Q: What does r2SCAN+rVV10 give for lead diselenide (PbSe₂) (R3̄m, rhombohedral)?
A: The unit cell volume (hexagonal axes) is 711.7 Å³, the number of formula units Z is 9 and the volume per atom is 26.36 Å³.